First-principles data

| Compound | Space group | Method | Result |
|---|---|---|---|
| Ba2AuGa | R3m | r2SCAN+rVV10 | energy above hull 69 meV/atom; cohesive energy 3.38 eV/atom; states at Fermi level 0.65 per eV per atom; unenhanced Sommerfeld coefficient 6.16 mJ/(mol K²); density 5.63 g/cm³; formation energy with spin-orbit coupling -0.569 eV/atom |
| Mg2Pd | I4/mcm | DFT (r2SCAN) | energy above hull 0.0 meV/atom; cohesive energy 3.03 eV/atom; states at Fermi level 0.24 per eV per atom; unenhanced Sommerfeld coefficient 1.68 mJ/(mol K²); density 4.57 g/cm³ |
| Sc5Sb2 | No. 63 | DFT (r2SCAN) | energy above hull 22 meV/atom; cohesive energy 4.35 eV/atom; states at Fermi level 0.89 per eV per atom; unenhanced Sommerfeld coefficient 14.63 mJ/(mol K²); density 4.73 g/cm³; formation energy with spin-orbit coupling -0.748 eV/atom |
| NbNi3Al2 | No. 123 | DFT (r2SCAN) | energy above hull 25 meV/atom; cohesive energy 5.11 eV/atom; states at Fermi level 0.62 per eV per atom; unenhanced Sommerfeld coefficient 8.82 mJ/(mol K²); density 7.16 g/cm³ |
| Sr2Ag | I4/mcm | DFT (r2SCAN) | energy above hull 31 meV/atom; cohesive energy 2.32 eV/atom; states at Fermi level 0.81 per eV per atom; unenhanced Sommerfeld coefficient 5.76 mJ/(mol K²); density 4.10 g/cm³ |
| Ti5In3 | No. 69 | DFT (r2SCAN) | energy above hull 40 meV/atom; cohesive energy 4.02 eV/atom; states at Fermi level 0.67 per eV per atom; unenhanced Sommerfeld coefficient 12.56 mJ/(mol K²); density 6.38 g/cm³ |
| BiPt2Te2 | P63/mmc | r2SCAN+rVV10 | energy above hull 53 meV/atom; cohesive energy 4.28 eV/atom; states at Fermi level 0.41 per eV per atom; unenhanced Sommerfeld coefficient 4.85 mJ/(mol K²); density 11.79 g/cm³; formation energy with spin-orbit coupling -0.258 eV/atom |
| Ca6CuZn2 | No. 71 | DFT (r2SCAN) | energy above hull 74 meV/atom; cohesive energy 2.22 eV/atom; states at Fermi level 0.76 per eV per atom; unenhanced Sommerfeld coefficient 16.11 mJ/(mol K²); density 2.63 g/cm³ |
| Na2AgCuCl5 | No. 36 | r2SCAN+U | energy above hull 77 meV/atom; states at Fermi level 0.38 per eV per atom; unenhanced Sommerfeld coefficient 8.01 mJ/(mol K²); density 3.14 g/cm³ |
| La2Ni4PtSb3 | No. 115 | DFT (r2SCAN) | energy above hull 51 meV/atom; cohesive energy 4.70 eV/atom; states at Fermi level 0.69 per eV per atom; unenhanced Sommerfeld coefficient 16.2 mJ/(mol K²); density 9.17 g/cm³; formation energy with spin-orbit coupling -0.714 eV/atom |
| Mn5Co6Si | Immm | DFT (r2SCAN) | energy above hull 49 meV/atom; cohesive energy 4.34 eV/atom; states at Fermi level 0.49 per eV per atom; unenhanced Sommerfeld coefficient 13.8 mJ/(mol K²); density 8.06 g/cm³ |
| YNb2Ga2 | I4/mmm | DFT (r2SCAN) | energy above hull 85 meV/atom; cohesive energy 4.98 eV/atom; states at Fermi level 1.02 per eV per atom; unenhanced Sommerfeld coefficient 12.10 mJ/(mol K²); density 7.01 g/cm³ |
| ScAg8In2 | No. 12 | DFT (r2SCAN) | energy above hull 64 meV/atom; cohesive energy 2.97 eV/atom; states at Fermi level 0.35 per eV per atom; unenhanced Sommerfeld coefficient 9.0 mJ/(mol K²); density 9.32 g/cm³ |
| Fe3Rh | No. 123 | DFT (r2SCAN) | energy above hull 0.0 meV/atom; cohesive energy 5.02 eV/atom; states at Fermi level 0.32 per eV per atom; unenhanced Sommerfeld coefficient 3.04 mJ/(mol K²); density 8.93 g/cm³ |
| TiTa2O6 | No. 12 | r2SCAN+U | energy above hull 32 meV/atom; states at Fermi level 0.25 per eV per atom; unenhanced Sommerfeld coefficient 5.22 mJ/(mol K²); density 8.00 g/cm³; formation energy with spin-orbit coupling -3.121 eV/atom |
| SrCoPH | No. 129 | DFT (r2SCAN) | energy above hull 0.0 meV/atom; cohesive energy 3.86 eV/atom; states at Fermi level 0.24 per eV per atom; unenhanced Sommerfeld coefficient 2.20 mJ/(mol K²); density 4.67 g/cm³ |